DFT results

| crystal | symmetry | case | theory | remark | result |
|---|---|---|---|---|---|
| thallium lead neptunium chloride (TlPb2NpCl8) | Pmmm | - | r²SCAN+rVV10 | - | NN Np–Cl separation 2.84 angstrom; NN Pb–Cl separation 2.85 angstrom; NN Tl–Cl separation 3.12 angstrom |
| Mg3Ni4In2 | P-3m1 | - | r2SCAN | - | interband imaginary permittivity ε″ at 0.5 eV 36; interband imaginary permittivity ε″ at 0.75 eV 14; interband imaginary permittivity ε″ at 1 eV 13; interband imaginary permittivity ε″ at 1.25 eV 15; interband imaginary permittivity ε″ at 1.5 eV 13; interband imaginary permittivity ε″ at 2 eV 9.3 |
| CaY2S4 | Pnma | interstitial S | HSE06 | further charges may be stable | (0/2−) thermodynamic transition level above the valence band edge 2.20 eV; (0/2−) thermodynamic transition level below the conduction band edge 0.26 eV |
| Al2O3 | C2/m | Si migration by the vacancy mechanism, θ-phase, on Al's site, paired with a vacancy of Al, charge -2 | r2SCAN | - | migration barrier E_m in the [0 1 0] direction 3.35 eV; highest TS energy among impurity hops 3.35 eV; E_m in the (1 0 0) plane (upper bound) 3.68 eV; 3D migration energy E_m (upper bound) 3.79 eV |
| Ag3(AsF6)F6 | P-1 | - | r2SCAN | - | bulk modulus K 22 GPa |
| Ag2OF | Cmcm | - | r2SCAN | - | average volume per atom 14 Å³ per atom |
| ruthenium manganese sulfide (RuMn3S6) | R-3 | substitutional nickel on the manganese site (site 1 of 2), 1/9 substitution | PBEsol | not the ground state | energy of substitution 1.1 eV |
| Ca2Zn15In2 | R-3m | - | r2SCAN | - | interband imaginary permittivity ε″ at 0.5 eV 120; interband imaginary permittivity ε″ at 0.75 eV 73; interband imaginary permittivity ε″ at 1 eV 58; interband imaginary permittivity ε″ at 1.25 eV 48; interband imaginary permittivity ε″ at 1.5 eV 43; interband imaginary permittivity ε″ at 2 eV 38 |
| YPd12Bi3 intermetallic | P4/mmm | - | r2SCAN | - | bulk modulus K 140 GPa |
| maricite NaFePO4 | - | T = 300 K | r²SCAN+U | - | median free path of the heat carriers 4.3 nm; κ-weighted median phonon speed 3.1 km s⁻¹; median τ_ph (heat carriers) 1.6 ps |
| calcium scandium ruthenium oxide (Ca2ScRuO6) | Fm-3m | - | rMS-RPBEl | not the ground state | E_form -2.3 eV/atom |
| calcium nickel neptunium oxide (CaNiNpO6) | C2/c | - | r²SCAN+U shifted to the HSE06 gap | - | calculated absorption onset energy minus bandgap 0.08 eV; direct absorption onset at α = 10 μm⁻¹ 2.96 eV; direct contribution to the absorption coefficient at 589 nm 0.00 per μm; ideal solar conversion efficiency of a 0.5 micron thick PV cell without phonon-assisted absorption 12.5 % |
| cesium silver ruthenium oxide (CsAgRu2O8) | R-3 | - | r2SCAN | - | net magnetic moment μ 0.2 μB/atom |
| potassium lithium bismuth antimonide (K2Li4BiSb) | Pmm2 | - | r2SCAN | - | lowest zone-center optical phonon frequency (negative if imaginary) 65.08 cm^-1 |
| CuIn2PS2 | I-4m2 | Mg on In's site, in the growth that favours it most | r²SCAN with HSE06 band edges | - | E_form at the VBM (q = 0) 1.52 eV; E_form at the VBM (q = -1) 1.57 eV |
| ZnGa2O4(100) deposited on MgSe(100) | - | - | r²SCAN+rVV10 | - | shortest nearest-neighbor distance across the interface 1.92 angstrom |
| Ca4Ta2O9 | P21/c | interstitial O | r²SCAN with HSE06 band edges | further charges may be stable | (2+/0) thermodynamic transition level above the valence band edge 0.94 eV; (2+/0) thermodynamic transition level below the conduction band edge 4.64 eV; (0/2−) thermodynamic transition level above the valence band edge 2.90 eV; (0/2−) thermodynamic transition level below the conduction band edge 2.68 eV |
| In | R-3m | - | r2SCAN | - | worst-axis resistivity scaling figure of merit ρ_0 × λ 8.29 ×10⁻¹⁶ Ω m² |
| tin lead germanide (SnPbGe4) | Imm2 | strained +2.25% in shear between [010] and [100] | PBEsol | - | average DOS within approximately ±0.2 eV of the Fermi level 0.177 states/eV per atom; strain-induced change in total energy 0.772 meV/atom; stress in shear 0.397 GPa |
| strontium magnesium gold germanide (Sr2MgAu4Ge3) | P-4m2 | - | r2SCAN | - | average interband contribution to Im(ε) in the 800–2500 nm range 26 |
| YPt2B | P6222 | - | r2SCAN | - | plasma energy ħω_p 1.6 eV; ⟨v_F²⟩^(1/2) 0.26 ×10⁶ m/s; ħω_ln 17 meV; Allen–Dynes root-mean-square phonon frequency ω_2 34 meV; electron-phonon coupling constant λ times mean square phonon energy 160 meV²; median phonon energy weighted by α²F(ω)/ω 15 meV |
| chromium titanium vanadium sulfide (CrTiVS4) | Cm | - | r²SCAN shifted to the HSE06 gap | - | static refractive index n(0) 3.66; high-frequency dielectric constant 13.4; index of refraction n for 589 nm light 3.37; Δn (long-wavelength limit) 0.648; Δn at 589 nm 2.615; direct absorption onset at α = 1 μm⁻¹ 1.55 eV |
| calcium silver zinc silicide (CaAgZnSi2) | I-4m2 | +3% isotropic strain within the (001) plane | HSEsol | - | lowest zone-center optical phonon frequency (negative if imaginary) 77.97 cm^-1 |
| Sr2NiSbO6 | I4/m | T = 600 K | r²SCAN+U | - | frequency ω at which the normalized cumulative κ_L reaches 50% 79 cm^-1; frequency ω at which the normalized cumulative κ_L reaches 90% 319 cm^-1 |